DFT results

When electrons in CaF12Sb2 (P-1) is calculated with HSE06 + spin-orbit coupling, the 300 K Seebeck coefficient when doped to 1e+18 carriers per cubic centimeter is -470 μV/K, the 300 K Seebeck coefficient when doped to 1e+19 carriers per cubic centimeter is -276 μV/K, the 300 K Seebeck coefficient when doped to 1e+20 carriers per cubic centimeter is -108 μV/K and the 300 K Seebeck coefficient when doped to 1e+21 carriers per cubic centimeter is -24 μV/K.
We ran r²SCAN + spin-orbit coupling on electrons in BaSb3 (C2/m) (remark: The undoped crystal's own electrons and holes change the coefficient by 10 μV/K or more up to 10²⁰ per cm³ at 300 K, up to 10²¹ at 600 K and up to 10²¹ at 900 K, and the second set's often at heavier doping and lower temperature too. Those values, of which some even have their sign reversed, hang on the overlap, and on giving electrons and holes the same relaxation time. r2SCAN can close a real gap. HSE06 gives these bands no gap) and found that its 300 K Seebeck coefficient when doped to 1e+18 carriers per cubic centimeter is 2 μV/K, its 300 K Seebeck coefficient when doped to 1e+19 carriers per cubic centimeter is 2 μV/K, its 300 K Seebeck coefficient when doped to 1e+20 carriers per cubic centimeter is -1 μV/K and its 300 K Seebeck coefficient when doped to 1e+21 carriers per cubic centimeter is -24 μV/K.